First-principles data

Within r2SCAN meta-GGA, InMg2Lu (space group P4/mmm) (non-spin-polarized) is found to have a calculated energy gap of 0.00 eV.